DFT results

According to r2SCAN, Na3MoH8 (#121) has an electron effective mass of 8.60 m_e.